We ran r2SCAN+rVV10 on K7O2Br3 (I4/mmm) and found that its number of electrons in occupied 3p states per K atom is 6.0, its mean energy of the filled potassium 3p states measured from the valence band edge is -14.11 eV, its number of electrons in occupied 2p states per O atom is 5.4, its mean energy of the filled oxygen 2p states measured from the valence band edge is -0.52 eV, its number of electrons in occupied 4p states per Br atom is 5.7 and its mean energy of the filled bromine 4p states measured from the valence band edge is -4.06 eV.

We ran r²SCAN on YMnRuP2 (I-4m2) and found that its plasma energy ħω_p is 2.09 eV, its square root of the mean-square Fermi velocity is 2.09 ×10⁵ m/s, its ρ0λ product is 29.6 ×10⁻¹⁶ Ω m², its minimum plasma energy ħω_p is 1.80 eV, its highest plasma frequency ωp in any direction is 2.57 eV and its resistivity–mean free path product along the best axis is 20.3 ×10⁻¹⁶ Ω m².

When In substituting for Si in BeAg2SiS4 (I-4) (1 in 5) is calculated with mBEEF (remark: doubtful: it includes the strain energy of another functional's geometry), the substitutional energy is 1.5 eV.

When Sr3Zn4Ge2 (C2/m) is calculated with r²SCAN, the ε2 at 0.5 eV excluding the intraband (Drude) term is 15, the ε2 at 0.75 eV excluding the intraband (Drude) term is 9.5, the ε2 at 1 eV excluding the intraband (Drude) term is 13, the ε2 at 1.25 eV excluding the intraband (Drude) term is 23, the ε2 at 1.5 eV excluding the intraband (Drude) term is 25 and the ε2 at 2 eV excluding the intraband (Drude) term is 13.

We ran HSE06 on TmBi (Fm-3m) and found that its intrinsic conductivity per unit relaxation time (σ/τ) at T = 300 K is 110 ×10¹⁸ per Ω m s, its intrinsic conductivity per unit relaxation time (σ/τ) at T = 600 K is 110 ×10¹⁸ per Ω m s and its intrinsic conductivity per unit relaxation time (σ/τ) at T = 900 K is 110 ×10¹⁸ per Ω m s.

When Ba4Zn2Ga3 (C2/m) is calculated with r²SCAN, the shear modulus is 14.3 GPa, the E is 35.9 GPa, the Poisson ratio is 0.26, the crystal density is 5.24 g/cm3, the bulk modulus is 24.3 GPa and the AU is 0.56.

We ran r²SCAN on Sr8Rh3IrO16 (I-4) and found that its spin polarisation of the current is -100 %.

We ran r2SCAN+rVV10 on the 121Sb Mössbauer spectrum of Cs3RbAg2Sb2 (Pm) and found that its site-averaged isomer shift δIS (rel. to InSb) is 1.00 mm/s.

When BeMnSiO4(OH) (P21/c) is calculated with HSE06, the computed direct gap Eg^dir is 3.84 eV.

We ran r²SCAN on wurtzite ZnTe (P63mc) and found that its ΔE (vs. P63/mmc phase) is -217.8 meV atom⁻¹.

We ran r2SCAN with HSE06 band edges on an As_O center in monoclinic HfO2 (reduced coordinates (0.43, 0.17, 0.66), position 4e) (remark: further charges may be stable) and found that its zero-phonon line for hole capture in charge state -1 is 3.42 eV, its mean energy of the phonons coupled to hole capture by a centre of charge -1 is 54 meV and its peak emission energy Eem for hole capture at charge -1 (if radiative) is 2.43 eV.

We ran HSE06 on NaFeBi2O6 (R3) and found that its magnetization M is 0.5 μB per atom.

When AcReO4F2 (P1) is calculated with r²SCAN, the E above hull is 68 meV atom⁻¹, the cohesive energy per atom is 5.93 eV/atom, the crystal density is 6.11 g/cm3 and the energy of formation including the spin-orbit interaction is -2.899 eV/atom.

We ran r²SCAN on CuAgZn (C2/m) and found that its copper electric field gradient (Vzz) is 0.77 ×10²¹ V/m², its Cu quadrupolar asymmetry parameter ηQ is 0.50, its Cu quadrupolar coupling magnitude is 4.11 MHz, its highest NQR transition frequency for Cu is 2.14 MHz, its silver electric field gradient (Vzz) is -1.28 ×10²¹ V/m² and its Ag quadrupolar asymmetry parameter ηQ is 0.41.

When NiRuRhPt (I-4m2) is calculated with r²SCAN, the maximum ρλ over the transport axes is 13.0 ×10⁻¹⁶ Ω m².

We ran r2SCAN+rVV10 with HSE06 band edges on Li on Cd's site in HgCd2Se3 (Cc) (site 4a at 0.0 0.25 0.5, in the growth that favours it most) and found that its ΔEf(q = +1) with the Fermi energy at the VBM is 1.05 eV, its ΔEf(q = 0) with the Fermi energy at the VBM is 0.88 eV and its ΔEf(q = -1) with the Fermi energy at the VBM is 0.92 eV.

We ran PBEsol on Pb3HgS2Se2 (R3m) and found that its lowest zone-centre optic mode frequency (negative when imaginary) is 38.16 cm⁻¹.

We ran r2SCAN+SOC on C12H24N6O6S4 (P-1) and found that its valence-band spin splitting Δv is 0.00 meV, its valence-band spin-splitting coefficient α is 0.00 eV Å, its spin splitting ΔCB is 0.00 meV and its linear spin-splitting coefficient of the conduction band is 0.00 eV Å.

When Na2TiO3 (C2/c) is calculated with r²SCAN, the CBM effective mass is 3.10 mₑ.

When a (110) slab of ordered Ga0.75Al0.25P (P-43m) (Ga2P2 termination above GaAlP2, from the bulk band edges) is calculated with r²SCAN, the VBM depth below vacuum is 5.7 eV.

We ran PBEsol on RbTcF6 (Fm-3m) (+1% biaxial strain in the (110) plane) and found that its lowest zone-centre optic mode frequency (negative when imaginary) is 10.72 cm⁻¹.

When rhombohedral Ca3SiO5 (R3m) is calculated with r²SCAN, the specific heat at constant volume at 298 K is 0.735 J g⁻¹ K⁻¹.

When CuIn5Te8 (P-42m) (calculated at 300 K) is calculated with r2SCAN+rVV10, the phonon frequency below which 50% of the heat is carried is 26 cm⁻¹ and the phonon frequency below which 90% of the heat is carried is 53 cm⁻¹.

When MnNi2Cu (P4/mmm) is calculated with r²SCAN, the manganese electric field gradient (Vzz) is -0.96 ×10²¹ V/m², the Mn quadrupolar asymmetry parameter ηQ is 0.00, the Mn quadrupolar coupling magnitude is 7.66 MHz, the highest NQR transition frequency for Mn is 2.30 MHz, the nickel electric field gradient (Vzz) is 0.51 ×10²¹ V/m² and the Ni quadrupolar asymmetry parameter ηQ is 0.87.

When a neutral V_O center (1-fold site) in KFeMo2O8 (P-3m1) (36-atom simulation cell) is calculated with HSE12s (remark: doubtful), the computed largest energy gap near the Fermi level is 3.385 eV.

We ran r2SCAN shifted to the HSE06 gap+SOC on W3MoSe4S4 (P-6m2) and found that its computed onset–gap separation (E_onset − E_gap) is 0.72 eV, its direct absorption onset at α = 10 μm⁻¹ is 2.23 eV, its optical absorption coefficient for vertical transitions at a wavelength of 589 nm is 6.8 per μm and its maximum theoretical PV efficiency for a 0.5-micrometer-thick absorber (direct absorption only) is 15.2 %.

When Mn6OF11 (C2) is calculated with r2SCAN+U, the E above hull is 27 meV atom⁻¹ and the crystal density is 4.01 g/cm3.

When AgSnF6 (P-1) is calculated with PBEsol, the lowest zone-centre optic mode frequency (negative when imaginary) is 67.44 cm⁻¹.

We ran r2SCAN with HSE06 band edges on a S_Zn center in ordered ZnTe0.5S0.5 (Cm) (Wyck. 2a, frac. coords. 0.23 0 0.75, most defect-favoring growth limit) and found that its defect formation enthalpy with the Fermi energy at midgap is 2.78 eV.

We ran r²SCAN on BaYInO4 (P21/c) and found that its elastic stiffness C44 is 49.1 GPa, its elastic stiffness C55 is 68.3 GPa, its elastic stiffness C66 is 42.8 GPa, its elastic stiffness C15 is -15.6 GPa, its elastic stiffness C25 is -8.2 GPa and its elastic stiffness C35 is 8.5 GPa.

We ran vdW-DF3-opt1 on TaNb2S2Se4 (P3m1) and found that its density of electronic states g(E) within roughly 0.2 eV on either side of the Fermi level is 0.581 states/eV per atom.

We ran r²SCAN on CsBF4 (Pnma) and found that its elastic stiffness C44 is 3.9 GPa, its elastic stiffness C55 is 6.8 GPa and its elastic stiffness C66 is 9.2 GPa.